Q: What does r2SCAN+U give for Ba2MnV2O8(OH) (P21/m) (remark: has imaginary modes)?
A: The phonon cutoff frequency is 3079 cm-1 and the highest LO phonon frequency at Γ is 3079 cm-1.

Q: What does r2SCAN+rVV10 give for aluminum monotelluride (C2/m, #12)?
A: The phonon cutoff frequency is 441 cm-1, the mean phonon frequency is 184 cm-1, the Debye characteristic temperature from the first moment of the phonon spectrum is 353 K, the largest phonon DOS gap is 80 cm-1, the ZPVE is 34.2 meV/atom and the constant-volume specific heat capacity at 298 K is 0.296 J/(g K).

Task: estimate the r2SCAN result for BiY2O5 (P21/c, #14) (remark: has imaginary modes; may be too low, without LO-TO splitting).
Answer: phonon cutoff frequency 619 cm-1

Task: estimate the r2SCAN result for monazite-type calcium sulfate.
Answer: phonon cutoff frequency 1254 cm-1, highest LO phonon frequency at Γ 1254 cm-1, mean phonon frequency 489 cm-1, Debye characteristic temperature from the first moment of the phonon spectrum 937 K, largest phonon DOS gap 325 cm-1 and ZPVE 90.9 meV/atom

Task: estimate the r2SCAN result for HfZr2Ni4Sb4 (I-42m).
Answer: phonon cutoff frequency 255 cm-1, highest LO phonon frequency at Γ 255 cm-1, mean phonon frequency 170 cm-1, Debye characteristic temperature from the first moment of the phonon spectrum 326 K, largest phonon DOS gap 0 cm-1 and ZPVE 31.6 meV/atom

Task: estimate the r2SCAN result for CuHg2GaS4 (I-4) (remark: may be too low, without LO-TO splitting).
Answer: phonon cutoff frequency 354 cm-1

Task: estimate the r2SCAN result for SrMnRhO6 (P312) (remark: may be too low, without LO-TO splitting).
Answer: phonon cutoff frequency 679 cm-1

Task: estimate the r2SCAN result for lithium barium phosphate (P31c, #159).
Answer: phonon cutoff frequency 1112 cm-1, highest LO phonon frequency at Γ 1112 cm-1, mean phonon frequency 443 cm-1, Debye characteristic temperature from the first moment of the phonon spectrum 849 K, largest phonon DOS gap 340 cm-1 and ZPVE 82.3 meV/atom

Task: estimate the r2SCAN result for Rb5SiO5H (C2/m, #12).
Answer: phonon cutoff frequency 3785 cm-1, mean phonon frequency 363 cm-1, Debye characteristic temperature from the first moment of the phonon spectrum 697 K, largest phonon DOS gap 2889 cm-1, ZPVE 67.5 meV/atom and constant-volume specific heat capacity at 298 K 0.453 J/(g K)

Task: estimate the r2SCAN+rVV10 result for KSb2 (C2/m).
Answer: phonon cutoff frequency 174 cm-1, highest LO phonon frequency at Γ 172 cm-1, mean phonon frequency 98 cm-1, Debye characteristic temperature from the first moment of the phonon spectrum 188 K, largest phonon DOS gap 0 cm-1 and ZPVE 18.2 meV/atom

Q: What does r2SCAN give for Rh2Si (Pnma, #62)?
A: The phonon cutoff frequency is 383 cm-1, the mean phonon frequency is 213 cm-1, the Debye characteristic temperature from the first moment of the phonon spectrum is 408 K, the largest phonon DOS gap is 22 cm-1, the ZPVE is 39.6 meV/atom and the constant-volume specific heat capacity at 298 K is 0.290 J/(g K).

Task: estimate the r2SCAN+rVV10 result for AuKSe2 (P4/mbm, #127).
Answer: phonon cutoff frequency 243 cm-1, highest LO phonon frequency at Γ 243 cm-1, mean phonon frequency 127 cm-1, Debye characteristic temperature from the first moment of the phonon spectrum 244 K, largest phonon DOS gap 20 cm-1 and ZPVE 23.7 meV/atom

Task: estimate the r2SCAN+U result for A-site-ordered perovskite Fe4Cu3HoO12 (Im-3, #204).
Answer: phonon cutoff frequency 644 cm-1, mean phonon frequency 361 cm-1, Debye characteristic temperature from the first moment of the phonon spectrum 693 K, largest phonon DOS gap 21 cm-1, ZPVE 67.2 meV/atom and constant-volume specific heat capacity at 298 K 0.493 J/(g K)

Task: estimate the r2SCAN+rVV10 result for GeTe (Pmmn) (remark: has imaginary modes; may be too low, without LO-TO splitting).
Answer: phonon cutoff frequency 175 cm-1

Task: estimate the r2SCAN+U result for MnCuO3 (P-1, #2) (remark: may be too low, without LO-TO splitting).
Answer: phonon cutoff frequency 697 cm-1

Q: What does r2SCAN+U give for K-jarosite (KFe3S2O14H6)?
A: The phonon cutoff frequency is 3621 cm-1, the highest LO phonon frequency at Γ is 3621 cm-1, the mean phonon frequency is 726 cm-1, the Debye characteristic temperature from the first moment of the phonon spectrum is 1393 K, the largest phonon DOS gap is 2331 cm-1 and the ZPVE is 135.0 meV/atom.

Q: What does r2SCAN+U+rVV10 give for V2Fr3Br9 (P63/mmc, #194)?
A: The phonon cutoff frequency is 290 cm-1, the highest LO phonon frequency at Γ is 290 cm-1, the mean phonon frequency is 106 cm-1, the Debye characteristic temperature from the first moment of the phonon spectrum is 203 K, the largest phonon DOS gap is 61 cm-1 and the ZPVE is 19.7 meV/atom.

Task: estimate the r2SCAN result for ScBiCa2O6 (P21/c, #14).
Answer: phonon cutoff frequency 686 cm-1, highest LO phonon frequency at Γ 686 cm-1, mean phonon frequency 320 cm-1, Debye characteristic temperature from the first moment of the phonon spectrum 613 K, largest phonon DOS gap 79 cm-1 and ZPVE 59.4 meV/atom

Task: estimate the r2SCAN result for NiB (Cmcm).
Answer: phonon cutoff frequency 801 cm-1, mean phonon frequency 386 cm-1, Debye characteristic temperature from the first moment of the phonon spectrum 740 K, largest phonon DOS gap 104 cm-1, ZPVE 71.8 meV/atom and constant-volume specific heat capacity at 298 K 0.530 J/(g K)

Task: estimate the r2SCAN result for RhMnTiSi (F-43m, #216).
Answer: phonon cutoff frequency 429 cm-1, highest LO phonon frequency at Γ 399 cm-1, mean phonon frequency 258 cm-1, Debye characteristic temperature from the first moment of the phonon spectrum 495 K, largest phonon DOS gap 18 cm-1 and ZPVE 48.0 meV/atom

Q: What does r2SCAN give for MgTi2O2(PO4)2 (P21/c)?
A: The phonon cutoff frequency is 1219 cm-1, the highest LO phonon frequency at Γ is 1219 cm-1, the mean phonon frequency is 491 cm-1, the Debye characteristic temperature from the first moment of the phonon spectrum is 942 K, the largest phonon DOS gap is 131 cm-1 and the ZPVE is 91.4 meV/atom.

Q: What does r2SCAN+U give for FeMg2F6 (P42/mnm, #136)?
A: The phonon cutoff frequency is 593 cm-1, the highest LO phonon frequency at Γ is 593 cm-1, the mean phonon frequency is 303 cm-1, the Debye characteristic temperature from the first moment of the phonon spectrum is 581 K, the largest phonon DOS gap is 0 cm-1 and the ZPVE is 56.3 meV/atom.

Task: estimate the r2SCAN+U result for Co2Sr3O5Cl2 (Imm2, #44).
Answer: phonon cutoff frequency 729 cm-1, highest LO phonon frequency at Γ 722 cm-1, mean phonon frequency 250 cm-1, Debye characteristic temperature from the first moment of the phonon spectrum 479 K, largest phonon DOS gap 60 cm-1 and ZPVE 46.4 meV/atom

Q: What does r2SCAN give for PdK2C2 (P-3m1, #164)?
A: The phonon cutoff frequency is 1869 cm-1, the mean phonon frequency is 312 cm-1, the Debye characteristic temperature from the first moment of the phonon spectrum is 598 K, the largest phonon DOS gap is 1268 cm-1, the ZPVE is 58.0 meV/atom and the constant-volume specific heat capacity at 298 K is 0.501 J/(g K).

Q: What does r2SCAN give for LiGaS2 (Pna21)?
A: The phonon cutoff frequency is 443 cm-1, the highest LO phonon frequency at Γ is 443 cm-1, the mean phonon frequency is 256 cm-1, the Debye characteristic temperature from the first moment of the phonon spectrum is 491 K, the largest phonon DOS gap is 52 cm-1 and the ZPVE is 47.6 meV/atom.

Task: estimate the r2SCAN result for CdCu2SiSe4 (I-42m, #121).
Answer: phonon cutoff frequency 421 cm-1, highest LO phonon frequency at Γ 421 cm-1, mean phonon frequency 164 cm-1, Debye characteristic temperature from the first moment of the phonon spectrum 314 K, largest phonon DOS gap 157 cm-1 and ZPVE 30.4 meV/atom

Q: What does r2SCAN give for V3GaCoSe8 (R3m, #160)?
A: The phonon cutoff frequency is 338 cm-1, the mean phonon frequency is 177 cm-1, the Debye characteristic temperature from the first moment of the phonon spectrum is 340 K, the largest phonon DOS gap is 29 cm-1, the ZPVE is 32.9 meV/atom and the constant-volume specific heat capacity at 298 K is 0.331 J/(g K).

Task: estimate the r2SCAN result for silver aluminium sulfide (Pna21, #33).
Answer: phonon cutoff frequency 496 cm-1, highest LO phonon frequency at Γ 496 cm-1, mean phonon frequency 230 cm-1, Debye characteristic temperature from the first moment of the phonon spectrum 441 K, largest phonon DOS gap 39 cm-1 and ZPVE 42.7 meV/atom

Q: What does r2SCAN+rVV10 give for AgMn2SnSe4 (I-42m) (remark: has imaginary modes; may be too low, without LO-TO splitting)?
A: The phonon cutoff frequency is 221 cm-1.

Task: estimate the r2SCAN result for AlBa2F7 (C2/c, #15).
Answer: phonon cutoff frequency 756 cm-1 and highest LO phonon frequency at Γ 756 cm-1

Task: estimate the r2SCAN result for RuTa2O7F (Cmmm).
Answer: phonon cutoff frequency 1000 cm-1, mean phonon frequency 378 cm-1, Debye characteristic temperature from the first moment of the phonon spectrum 725 K, largest phonon DOS gap 0 cm-1, ZPVE 70.3 meV/atom and constant-volume specific heat capacity at 298 K 0.345 J/(g K)

Task: estimate the r2SCAN+U result for SnNiSbO6 (C2/c, #15).
Answer: phonon cutoff frequency 701 cm-1, highest LO phonon frequency at Γ 697 cm-1, mean phonon frequency 366 cm-1, Debye characteristic temperature from the first moment of the phonon spectrum 702 K, largest phonon DOS gap 0 cm-1 and ZPVE 68.1 meV/atom